DFT results

r2SCAN run on HfGe3O8 (No. 71) finished: theoretical E_gap = 2.31 eV
r2SCAN run on A-lanthanum oxide, -1.2% equibiaxial strain in (0001) finished: theoretical E_gap = 4.33 eV; vs experiment: unstrained La2O3 (P-3m1): band gap = 5.4 eV
HSE06 run on Na2LiScH6 (R3) finished: theoretical E_gap = 3.73 eV
r2SCAN run on GaAl2As3 (I-4m2) finished: theoretical E_gap = 1.74 eV
r2SCAN run on Lu5Si3 (No. 193) finished: theoretical E_gap = 0.00 eV
WC run on Ni2Ge (P63/mmc), at 6 GPa finished: theoretical E_gap = 0.00 eV
WC run on ZnIn2 (No. 225), lattice fixed to that of AuIn2 finished: theoretical E_gap = 0.00 eV
HSE06 run on BaSrSiO4 (No. 36) finished: theoretical E_gap = 5.74 eV